Formula & Space group & Case & Functional & Remark & Result & measured \\
\hline
Ag3As2Se4 & C2/c & - & r2SCAN meta-GGA & - & E above hull 99 meV/atom; cohesive energy E_c 2.77 eV per atom; density of states at the Fermi energy 0.28 per eV per atom; unenhanced Sommerfeld coefficient γ 5.85 mJ/(mol K²); theoretical density 6.29 g/cm^3 & - \\
Ir3La2Mn & R-3m & - & r2SCAN meta-GGA & - & E above hull 0.0 meV/atom; cohesive energy E_c 6.12 eV per atom; density of states at the Fermi energy 0.63 per eV per atom; unenhanced Sommerfeld coefficient γ 8.94 mJ/(mol K²); theoretical density 13.17 g/cm^3; formation energy with SOC -0.699 eV per atom & - \\
TiCoCu & Cmcm & - & r2SCAN meta-GGA & - & E above hull 164 meV/atom; cohesive energy E_c 4.54 eV per atom; density of states at the Fermi energy 0.76 per eV per atom; unenhanced Sommerfeld coefficient γ 5.40 mJ/(mol K²); theoretical density 7.48 g/cm^3 & - \\
Ba2Ge4Pd5 & Cmce & - & r2SCAN meta-GGA & - & E above hull 0.0 meV/atom; cohesive energy E_c 4.35 eV per atom; density of states at the Fermi energy 0.37 per eV per atom; unenhanced Sommerfeld coefficient γ 9.7 mJ/(mol K²); theoretical density 7.84 g/cm^3 & - \\
hexagonal antiperovskite Ba3SbN & P63/mmc & - & r2SCAN, harmonic, at constant volume & - & harmonic phonon specific heat C_ph at 298 K using the r2SCAN functional 119.0 J/(mol K) & - \\
ZrRu2P2 & I4/mmm & - & r2SCAN meta-GGA & - & E above hull 63 meV/atom; cohesive energy E_c 5.94 eV per atom; density of states at the Fermi energy 0.34 per eV per atom; unenhanced Sommerfeld coefficient γ 3.95 mJ/(mol K²); theoretical density 8.08 g/cm^3 & - \\
Pb3(IO3)2Cl4 & C2/c & - & r2SCAN meta-GGA & - & heat capacity at constant volume (50 K) 136 J/(mol K); heat capacity at constant volume (100 K) 228 J/(mol K); heat capacity at constant volume (200 K) 296 J/(mol K); heat capacity at constant volume (298 K) 326 J/(mol K); heat capacity at constant volume (600 K) 358 J/(mol K); heat capacity at constant volume (1000 K) 368 J/(mol K) & - \\
β-CrHO2 & Pmn21 & - & r2SCAN+U & - & heat capacity at constant volume (50 K) 2.4 J/(mol K); heat capacity at constant volume (100 K) 13.2 J/(mol K); heat capacity at constant volume (200 K) 38.4 J/(mol K); heat capacity at constant volume (298 K) 54.8 J/(mol K); heat capacity at constant volume (600 K) 77.2 J/(mol K); heat capacity at constant volume (1000 K) 88.4 J/(mol K) & - \\
Al2CaNi3 & P6/mmm & - & PBEsol+DMFT & - & coefficient of the T-linear term in the electronic heat capacity 4.896 mJ/(mol K²) & - \\
O6Sc2W & P321 & element: O & harmonic phonons in HSE06 (as a correction to r2SCAN's) & - & HSE06 ratio of the top to the bottom of the first phonon gap (1 if gapless) 1.07; harmonic ZPVE at the HSE06 level 71.6 meV/atom; lattice vibrational entropy at 298 K from HSE06 harmonic phonons 157.5 J/(mol K); HSE06 harmonic constant-volume heat capacity C_V at 298 K 166.5 J/(mol K); centroid of the O partial phonon DOS (HSE06) 459 cm^-1; ⟨F⟩_O (HSE06) 232 N/m & - \\
Bi2CaO4 & C2/m & - & r2SCAN meta-GGA & - & lattice vibrational entropy at 50 K 26.6 J/(mol K); lattice vibrational entropy at 100 K 63.7 J/(mol K); lattice vibrational entropy at 200 K 132.3 J/(mol K); lattice vibrational entropy at 298 K 186.9 J/(mol K); lattice vibrational entropy at 600 K 298.2 J/(mol K); lattice vibrational entropy at 1000 K 385.0 J/(mol K) & Bi2CaO4 (C2/c): standard entropy = 188.5 J/(mol K) (298.15 K, low-temperature heat capacity) \\
Ca3NiSr & Pm-3m & - & r2SCAN meta-GGA & - & E above hull 46 meV/atom; cohesive energy E_c 2.55 eV per atom; density of states at the Fermi energy 0.51 per eV per atom; unenhanced Sommerfeld coefficient γ 6.05 mJ/(mol K²); theoretical density 2.44 g/cm^3 & - \\
NiP2Si & P-4m2 & +1% biaxial strain in the (001) plane & PBEsol+DMFT & - & coefficient of the T-linear term in the electronic heat capacity 5.100 mJ/(mol K²) & - \\
NiRh4 & C2/m & - & PBEsol+DMFT & - & coefficient of the T-linear term in the electronic heat capacity 24.575 mJ/(mol K²) & - \\
amorphous Si–Al–O–N (33.6 at.% Si, 5.9 at.% Al, 29 at.% O and 31.4 at.% N) & - & - & r2SCAN+rVV10 & a learned potential made the glass & phonon entropy at room temperature 1.38 k_B per atom; zero-point energy (ZPE) 106 meV/atom & - \\
N2PTi4Zn & P-6m2 & - & r2SCAN meta-GGA & - & E above hull 109 meV/atom; cohesive energy E_c 5.49 eV per atom; density of states at the Fermi energy 0.38 per eV per atom; unenhanced Sommerfeld coefficient γ 7.12 mJ/(mol K²); theoretical density 5.20 g/cm^3 & - \\